DFT results

Q: What does LDA give for In3VSe4 (I-43m)?
A: The unit cell volume (Z = 2) is 411.0 Å³ and the volume per atom is 25.68 Å³.

Q: What does r2SCAN give for Ni1 Se3 Sr1 (#186)?
A: The unit cell volume is 232.3 Å³ and the number of atoms in the cell is 10.

Task: estimate the r2SCAN result for Ti2PtSi2 (C2/m).
Answer: unit cell volume 302.0 Å³ and number of atoms in the cell 20

Q: What does r2SCAN give for Hg1 Mg1 Se4 Te2 Zn4 (#8)?
A: The unit cell volume is 630.7 Å³ and the number of atoms in the cell is 24.

Q: What does LDA give for In4BAs2Sb3 (R3m)?
A: The unit cell volume (hexagonal axes, Z = 3) is 847.2 Å³.

Q: What does LDA give for TaCu (P4/nmm)?
A: The unit cell volume is 56.51 Å³ and the number of atoms in the cell is 4.

Q: What does r²SCAN+D3(BJ) give for SrClI (C2/m)?
A: The unit cell volume (12 atoms) is 434.4 Å³.

Q: What does PBE give for Ta2RuIrO8 (Cmmm)?
A: The unit cell volume is 276.7 Å³ and the number of formula units Z is 2.

Q: What does PET-OMAD-S+D3(BJ) (machine-learned potential) give for KAlS2 (I-42d)?
A: The unit cell volume (Z = 4) is 371.9 Å³.

Task: estimate the PET-OMat-S (machine-learned potential) result for HfNbMo2 (Pm).
Answer: unit cell volume (4 atoms) 70.58 Å³

Q: What does r2SCAN give for C1 Ga2 Ta4 (#55)?
A: The unit cell volume is 220.1 Å³ and the number of atoms in the cell is 14.

Task: estimate the PBEsol result for Hf2TiZrO8 (I-4).
Answer: unit cell volume 257.8 Å³, number of formula units Z 2 and volume per atom 10.74 Å³

Task: estimate the PET-OMAD-S (machine-learned potential) result for Ga1 Lu4 Mg3 (#123).
Answer: unit cell volume (Z = 1) 188.1 Å³

Task: estimate the r2SCAN result for Br1 Ca1 Cd1 F3 (#160).
Answer: unit cell volume (hexagonal axes, Z = 3) 313.2 Å³ and volume per atom 17.40 Å³

Task: estimate the PBE result for Co1 Mg1 O2 (#31) (remark: not the ground state).
Answer: unit cell volume 96.50 Å³ and number of formula units Z 2

Task: estimate the r²SCAN+U result for Co1 F6 Li1 Rb2 (#166).
Answer: unit cell volume (hexagonal axes, Z = 6) 830.4 Å³

Task: estimate the r²SCANh result for O8 Ti2 Tl4 Zr1 (#12).
Answer: unit cell volume 577.5 Å³ and number of atoms in the cell 30

Task: estimate the LDA result for C1 Ga2 Ru2 Y1 (#123).
Answer: unit cell volume 88.01 Å³ and number of formula units Z 1

Q: What does MACE-MPA-0 (machine-learned potential) give for Ba2 Br1 Li1 O6 (#225)?
A: The unit cell volume (40 atoms) is 543.4 Å³.

Q: What does PBEsol give for Cu4 Ni4 Ru1 (#139)?
A: The unit cell volume is 201.7 Å³ and the number of formula units Z is 2.

Task: estimate the RPBE result for D0a MoNi3.
Answer: unit cell volume (Z = 2) 96.69 Å³

Task: estimate the r2SCAN result for YCd (R-3m).
Answer: unit cell volume (hexagonal axes) 156.7 Å³ and number of formula units Z 3

Task: estimate the OFR2 result for Ca1 O9 Ta7 (#123).
Answer: unit cell volume (Z = 1) 211.3 Å³ and volume per atom 12.43 Å³

Q: What does PBEsol give for ordered TiGe0.25Si1.75 (#99)?
A: The unit cell volume (12 atoms) is 169.8 Å³.

Task: estimate the PBEsol result for antiperovskite Ba3SnO (Pm-3m).
Answer: unit cell volume 159.0 Å³ and number of atoms in the cell 5

Task: estimate the r2SCAN result for As2 Cd1 Mg2 (#142).
Answer: unit cell volume 3882 Å³ and number of atoms in the cell 160

Task: estimate the r2SCAN result for C18 F2 K1 Na3 (#191).
Answer: unit cell volume (24 atoms) 267.8 Å³

Task: estimate the r2SCAN result for K2Te3 (Pnma).
Answer: unit cell volume (20 atoms) 765.4 Å³

Task: estimate the r2SCAN result for Fe1 Ni1 Pd1 Pt1 (#10).
Answer: unit cell volume (4 atoms) 54.01 Å³

Task: estimate the r2SCAN result for Li6 Os8 Rh7 (#164).
Answer: unit cell volume (Z = 1) 288.3 Å³

Task: estimate the r2SCAN result for P2 Rh3 Sc1 (#12).
Answer: unit cell volume 528.1 Å³ and number of formula units Z 6

Q: What does PBEsol give for P1 Rh1 Te1 (#198)?
A: The unit cell volume (12 atoms) is 217.0 Å³.